Computed values

1. Sr2CrN3 (space group P-1), N vacancy, site 2i at 0.4 0.84 0.91: r2SCAN with HSE06 band edges relaxation energy for hole capture in charge state 0 0.39 eV, average phonon energy for hole capture in charge state 0 71 meV, lower bound on the HR factor for hole capture at charge 0 5.5, classical hole capture barrier (q = 0) 0.49 eV, free-to-bound emission peak (radiative hole capture, initial q = 0) 0.87 eV
2. LiCuCO3 (space group P21/c), interstitial O: r2SCAN with HSE06 band edges (remark: further charges may be stable) relaxation energy for hole capture in charge state -2 0.51 eV, average phonon energy for hole capture in charge state -2 78 meV, lower bound on the HR factor for hole capture at charge -2 6.5